DFT results

CuAlP2S6 (#146) | r²SCAN+rVV10 | vibrational entropy (50 K): 22 J/(mol K) | vibrational entropy (100 K): 72 J/(mol K) | vibrational entropy (200 K): 170 J/(mol K) | vibrational entropy (298 K): 248 J/(mol K) | vibrational entropy (600 K): 406 J/(mol K) | vibrational entropy (1000 K): 529 J/(mol K)
SrBiF7 (P21/m) | r²SCAN | vibrational entropy (50 K): 27.0 J/(mol K) | vibrational entropy (100 K): 77.4 J/(mol K) | vibrational entropy (200 K): 171.0 J/(mol K) | vibrational entropy (298 K): 242.1 J/(mol K) | vibrational entropy (600 K): 386.1 J/(mol K) | vibrational entropy (1000 K): 497.7 J/(mol K)
CeY4N5 (#87) | r²SCAN | vibrational entropy (50 K): 10 J/(mol K) | vibrational entropy (100 K): 50 J/(mol K) | vibrational entropy (200 K): 145 J/(mol K) | vibrational entropy (298 K): 223 J/(mol K) | vibrational entropy (600 K): 383 J/(mol K) | vibrational entropy (1000 K): 507 J/(mol K)
ordered GeSe0.25S0.75 (#2) | r²SCAN+rVV10 | vibrational entropy (50 K): 9.0 J/(mol K) | vibrational entropy (100 K): 25.0 J/(mol K) | vibrational entropy (200 K): 51.2 J/(mol K) | vibrational entropy (298 K): 69.2 J/(mol K) | vibrational entropy (600 K): 102.8 J/(mol K) | vibrational entropy (1000 K): 128.0 J/(mol K)
CuZnCoF6 (#15) | r²SCAN+U | vibrational entropy (50 K): 14.4 J/(mol K) | vibrational entropy (100 K): 55.8 J/(mol K) | vibrational entropy (200 K): 145.8 J/(mol K) | vibrational entropy (298 K): 217.8 J/(mol K) | vibrational entropy (600 K): 361.8 J/(mol K) | vibrational entropy (1000 K): 473.4 J/(mol K)
ordered Ga0.125Al0.875N (#8) | r²SCAN | vibrational entropy (50 K): 0.4 J/(mol K) | vibrational entropy (100 K): 2.6 J/(mol K) | vibrational entropy (200 K): 11.2 J/(mol K) | vibrational entropy (298 K): 21.2 J/(mol K) | vibrational entropy (600 K): 47.6 J/(mol K) | vibrational entropy (1000 K): 71.0 J/(mol K)
ordered Cd0.5Zn0.5Te (#160) | r²SCAN+rVV10 | vibrational entropy (50 K): 18.2 J/(mol K) | vibrational entropy (100 K): 40.4 J/(mol K) | vibrational entropy (200 K): 70.6 J/(mol K) | vibrational entropy (298 K): 89.6 J/(mol K) | vibrational entropy (600 K): 123.8 J/(mol K) | vibrational entropy (1000 K): 149.2 J/(mol K)
YRuSi (#62) | r²SCAN | vibrational entropy (50 K): 6.3 J/(mol K) | vibrational entropy (100 K): 26.4 J/(mol K) | vibrational entropy (200 K): 63.3 J/(mol K) | vibrational entropy (298 K): 89.7 J/(mol K) | vibrational entropy (600 K): 139.5 J/(mol K) | vibrational entropy (1000 K): 177.3 J/(mol K)
K2PdH4 (#139) | r²SCAN | vibrational entropy (50 K): 24.5 J/(mol K) | vibrational entropy (100 K): 61.6 J/(mol K) | vibrational entropy (200 K): 114.8 J/(mol K) | vibrational entropy (298 K): 152.6 J/(mol K) | vibrational entropy (600 K): 237.3 J/(mol K) | vibrational entropy (1000 K): 312.9 J/(mol K)
rock-salt InAs (Fm-3m) | r²SCAN | vibrational entropy (50 K): 16.4 J/(mol K) | vibrational entropy (100 K): 40.6 J/(mol K) | vibrational entropy (200 K): 71.8 J/(mol K) | vibrational entropy (298 K): 91.0 J/(mol K) | vibrational entropy (600 K): 125.4 J/(mol K) | vibrational entropy (1000 K): 150.8 J/(mol K) [experiment: InAs (F-43m): standard entropy 18.1 cal/(mol K) (298 K)]
CaCd2P2 (#164) | r²SCAN | vibrational entropy (50 K): 22.0 J/(mol K) | vibrational entropy (100 K): 63.0 J/(mol K) | vibrational entropy (200 K): 129.5 J/(mol K) | vibrational entropy (298 K): 174.5 J/(mol K) | vibrational entropy (600 K): 258.5 J/(mol K) | vibrational entropy (1000 K): 322.0 J/(mol K)
ordered Mg0.25Cd0.75O (#65) | r²SCAN | vibrational entropy (50 K): 3.4 J/(mol K) | vibrational entropy (100 K): 13.6 J/(mol K) | vibrational entropy (200 K): 34.4 J/(mol K) | vibrational entropy (298 K): 50.4 J/(mol K) | vibrational entropy (600 K): 82.6 J/(mol K) | vibrational entropy (1000 K): 107.4 J/(mol K)